r²SCAN+rVV10 run on C12H9BrN2 in P-1 finished: distance to the next valence band = 0.03 eV
DFT-r2SCAN run on SrMgGe in Pnma finished: distance to the next valence band = 0.00 eV
DFT-r2SCAN run on LiPSe2 in Cc finished: distance to the next valence band = 0.21 eV
DFT-r2SCAN run on GaTaO4 (gallium orthotantalate) in Pbcn, #60 finished: distance to the next valence band = 0.00 eV